HSE06 predicts that Cs1 O2 Sm1 (space group P63/mmc, no. 194) has an ion-clamped dielectric constant of 3.70, a refr. index of 1.92, a birefringence Δn of 0.061, a sub-bandgap reflectance of 0.100 and an electronic contribution to the polarizability of 8.83 Å³ per formula unit.
HSE06 predicts that LiGeBr3 (space group R3c) has a calculated E_g of 3.50 eV.
r2SCAN predicts that Ag5 Mg1 S4 (space group Immm, no. 71) has an average net Bader charge per Ag atom of 0.42 e, an average net Bader charge per Mg atom of 1.70 e and an average net Bader charge per S atom of -0.95 e.
r2SCAN gives Ca2 Mg9 Y1 (space group R-3m, no. 166) an ε′(633 nm) of -9.3 and a dielectric loss factor ε″ at 633 nm wavelength of 14.
r2SCAN shifted to the HSE06 gap gives Mo6 S8 Zr1 (space group R-3, no. 148) a calculated optical absorption onset relative to E_g of 0.11 eV, a lowest photon energy with direct absorption coefficient α_dir ≥ 10 μm⁻¹ of 0.81 eV, an absorption coefficient at 589 nm from direct transitions of 34 per μm and a η_max of an ideal 0.5 μm thick solar cell (direct transitions only) of 19.4 %.
r2SCAN predicts that Ag3 Al6 Ni1 (space group Pnnm, no. 58) has a color coordinate L* of 85, an a* of 0.00, a colour coordinate b* of -1 and a chroma C* of 1.
r2SCAN predicts that Ca5 Mg1 Zn2 (space group I4/mcm, no. 140) has a plasma frequency of 3.34 eV, an rms Fermi velocity ⟨v_F²⟩^(1/2) of 3.79 ×10⁵ m/s, a ρ_0 × λ of 18.2 ×10⁻¹⁶ Ω m², a lowest free-carrier plasma energy of 3.31 eV, a max. plasma freq. of 3.39 eV and a figure of merit ρλ along the optimal transport axis of 18.1 ×10⁻¹⁶ Ω m².
r2SCAN+rVV10 predicts that indium bismuthide (InBi) (space group P4/nmm, no. 129) has a ΔH_f of -0.03 eV per atom.
r2SCAN+rVV10 predicts that Pd2 Ru1 Te6 (space group Pnnm, no. 58) has a magnitude of the Ru quadrupole coupling constant of 44.4 MHz and a highest ν_NQR(Ru) of 13.3 MHz.
HSE06 gives a (001)-oriented As2 Hf1 O8 Sr1 surface (space group C2/m, no. 12) (terminated by half a plane of Sr over O, from the bulk band edges) a conduction band minimum below the vacuum level of 0.32 eV.
SG4 gives AgPS (space group Pnma) (-2.4% biaxial strain in the (001) plane) an atomic volume of 19.4 A^3/atom.
r2SCAN with HSE06 band edges predicts that a V(O) center in lanthanum orthoantimonate (LaSbO4) (space group P21/c, no. 14) (site 4e at 0.09 0.12 0.33, in the growth that favours it most) (remark: further charges may be stable) has an E_form (E_F at midgap) of 1.54 eV.